First-principles data

We ran hybrid DFT (HSE06) on Zn15PdHf16O48 in P1 and found that its conventional cell volume is 932.0 Å³ and its number of atoms in the cell is 80.

When Fe2Ga in P63/mmc is calculated with DFT-PBE, the conventional cell volume is 74.88 Å³ and the number of formula units Z is 2.

When Fe3Co2Si3 in Cmmm is calculated with DFT-PBEsol, the conventional cell volume (Z = 2) is 167.8 Å³.

We ran SCAN on IrSbTe in P213 and found that its conventional cell volume is 261.6 Å³ and its number of atoms in the cell is 12.

When MnFe in Imma is calculated with DFT (r2SCAN), the conventional cell volume is 102.6 Å³ and the number of atoms in the cell is 8.

We ran DFT (r2SCAN) on Sr2HgF6 in P-3m1 and found that its conventional cell volume (9 atoms) is 139.6 Å³.

We ran PET-OMat-S (machine-learned potential) on PtMn in Pm-3m (remark: not the ground state) and found that its conventional cell volume (2 atoms) is 30.44 Å³.

When HfCoGe in Pnma is calculated with PET-OMAD-S (machine-learned potential), the conventional cell volume (12 atoms) is 176.7 Å³ and the volume per atom is 14.72 Å³.

When SrAl2SiO3N2 in P212121 is calculated with DFT (r2SCAN), the conventional cell volume is 457.2 Å³ and the number of formula units Z is 4.

We ran DFT-PBEsol on Ti2AgB2 in Cmmm and found that its conventional cell volume is 116.1 Å³ and its number of atoms in the cell is 10.

We ran DFT (r2SCAN) on BiRuO4 in P21/c and found that its conventional cell volume (Z = 4) is 302.6 Å³.

We ran r2SCAN+rVV10 on Tl3Ac2PuS6 in C2/m and found that its conventional cell volume is 708.2 Å³ and its number of atoms in the cell is 24.